First-principles data

hexagonal PaB₁₂ (P6₃/mmc)
functional: r²SCAN, with independent particles
optical constant k of the film at 365 nm: 1.89
film refractive index at 365 nm: 2.58

tetragonal Li₄Rb₃KTe₄ (I4mm)
functional: GGA-PBEsol
remark: doubtful
directionally averaged hole effective mass (harmonic mean): 0.756 m₀

NaBaLaH6 (P3)
functional: r²SCAN
sodium electric field gradient (V_zz): 1.00 ×10²¹ V/m²
η of the EFG at Na: 0.00
magnitude of C_Q(Na): 2.51 MHz
highest Na NQR frequency: 1.26 MHz
barium electric field gradient (V_zz): 0.06 ×10²¹ V/m²
η of the EFG at Ba: 0.00

Sc8AsP3Se4 (R-3m)
functional: r²SCAN
optical dielectric constant (real part, 633 nm): 5.5
ε″(633 nm): 5.4

Mg2B24C (P-4n2), (001) surface, ending in 2 B over 10 B, from the bulk band edges
functional: r²SCAN
surface electron affinity: 3.19 eV

Ba3OTe2 (Pnma)
functional: r²SCAN+rVV10
specific heat at constant volume at 298 K: 0.211 J/(g K)

trigonal AlHgRbF₆ (P312)
functional: r²SCAN
min. optical phonon freq. at Γ (imag. as negative): 35.42 1/cm

triclinic C₁₃H₁₂Cl₂N₂OZn (P1̄)
functional: r²SCAN+rVV10
N 2p orbital occupancy per atom: 3.6
centroid of the occupied N 2p PDOS (E_VBM = 0): -4.71 eV
H 1s orbital occupancy per atom: 0.7
centroid of the occupied H 1s PDOS (E_VBM = 0): -5.51 eV
Zn 3d orbital occupancy per atom: 10
centroid of the occupied Zn 3d PDOS (E_VBM = 0): -5.13 eV

tetragonal Pd₅Co₃ (P4/mmm)
functional: r²SCAN
shear modulus G: 65 GPa
modulus of elasticity: 175 GPa

trigonal InCdRbBr₆ (P312)
functional: r²SCAN
min. optical phonon freq. at Γ (imag. as negative): 36.25 1/cm
average electronic part of the relative permittivity: 3.031
direction-averaged n(0): 1.741
optical birefringence (extraordinary minus ordinary): -0.147

tetragonal MoNiSr₂O₆ (I4/m)
functional: r²SCAN+U
bulk-to-shear modulus ratio: 2.52
longitudinal sound velocity v_L: 6.34 km/s
S-wave velocity V_S: 3.23 km/s
average elastic wave velocity v_m: 3.62 km/s
T_D: 468 K
lower limit of lattice thermal conductivity: 1.3 W m-1 K-1

Cr2AlB6 (P6/mmm)
functional: r²SCAN
K_0: 235 GPa